When monoclinic magnesium indium fluoride MgInF5 [C2/c] is calculated with r²SCAN, the constant-volume specific heat (Cv, 298 K) is 0.621 J g⁻¹ K⁻¹.
When the (1 1 0) face of cubic Au3Ge2Si3P6 [I-43m] is calculated with r²SCAN, the specific surface energy is 0.91 J/m².
When rhombohedral Ti5CN4 [R-3m] is calculated with r²SCAN, the pressure coefficient of the highest-frequency mode is 3.0 cm-1/GPa, the γ_i of the highest-frequency mode is 1.30, the lowest Grüneisen parameter among modes from 50 cm-1 upward is 1.28 and the elastic bulk modulus is 289 GPa.
When tetragonal Cr-Zn-Al compound CrZn2Al [P4/mmm] is calculated with r²SCAN, the 400–700 nm absorption cross section per volume of a sphere in water in the small-particle limit is 12 μm²/μm³ and the 700–1350 nm absorption cross section per volume of a sphere in water in the small-particle limit is 5.3 μm²/μm³.
We ran r2SCAN with HSE06 band edges on Al_Zr in orthorhombic potassium copper zirconium sulfide KCuZrS3 [Cmcm] (growth conditions giving the lowest defect formation energy) and found that its defect formation energy at mid-gap is 0.85 eV.
We ran derived from AMSET without the carriers' screening of phonons (r2SCAN's bands fitted to HSE06's, with spin-orbit coupling), and from the phonons' Boltzmann equation (r2SCAN) on tetragonal Ir-Hg-Zn-In compound Ir2HgZnIn4 [P42/m] (temperature: 600, bands: hse06, carriers: holes, doping: 19) and found that its peak p-type ZT at 600 K with the lattice thermal conductivity scaled from 300 K is 1.00.
We ran r²SCAN on a (100)-oriented film of Ba-In-Bi compound BaIn3Bi (approximately 7 Å thick) and found that its calculated E_g is 0.00 eV.
We ran r²SCAN on cubic V-Al compound VAl12 [Im-3] and found that its average spin moment per V atom including induced moments is 1.58 μ_B.
We ran HSE on PdSnSe3 [C2/m] and found that its calculated E_g is 1.43 eV.
When monoclinic mercury cadmium telluride HgCd2Te3 [Cc] is calculated with AMSET without the carriers' screening of phonons (r2SCAN's bands fitted to HSE06's, with spin-orbit coupling), the POP share of the total hole scattering rate at 300 K (pure crystal) is 95 %, the AMSET peak σS² along the most favorable axis divided by σS² along the least favorable axis at equal p-type doping and 300 K is 1.1, the peak thermoelectric power factor (PF) for holes along the most favorable axis calculated with AMSET at 300 K is 7.6 μW/(cm K²), the hole conductivity σ_p from AMSET (10¹⁹ holes/cm³, 300 K) is 66 S/cm and the hole mobility at p = 10¹⁹ cm⁻³ and 300 K (AMSET) is 41 cm2/V·s.
We ran r2SCAN+rVV10 on the Ir2P(111) (Fm-3m)/YAg(111) (Pm-3m) interface and found that its W_sep is 3.23 J/m², its shortest distance across the interface is 2.62 angstrom and its V_CPD is 2.35 eV.
We ran r2SCAN+rVV10 on I4/mcm W2B(211) on P-6m2 WC(10-10) and found that its W_sep is 5.39 J/m², its shortest distance across the interface is 1.62 angstrom and its V_CPD is -0.537 eV.
We ran r²SCAN on Ba2AuAl4Si3 [P-4m2] and found that its calculated band-gap energy (incl. SOC) is 0.00 eV.
When orthorhombic Ag3PSe4 [Pmn21] is calculated with r²SCAN, the direction-averaged coefficient of linear thermal expansion (CLTE) at 300 K is 23.0 10⁻⁶/K, the average Gruneisen parameter at 300 K is 1.74, the isochoric temperature derivative of pressure at 300 K is 2.8 MPa/K, the volumetric expansion from zero-point vibrations relative to the static lattice is 0.45 % of volume, the equilibrium volume at 300 K is 24.92 Å³ per atom and the density ρ at T = 300 K is 5.59 g/cm3.
When rhombohedral Al5P2AsSb2 [R3m] (R3m ordering, 21% unlike pairs) is calculated with r²SCAN, the enthalpy of formation is -0.45 eV atom⁻¹.
We ran GGA-PBEsol on trigonal Pd-Ag-Cu compound Pd3AgCu2 [P-3m1] and found that its average DOS within approximately ±0.2 eV of the Fermi level is 0.484 states/eV per atom, its modulus of rigidity (Hill average) is 63.77 GPa, its modulus of elasticity (Hill average) is 170.7 GPa, its C11 is 280.8 GPa, its C12 is 125.0 GPa and its C13 is 119.6 GPa.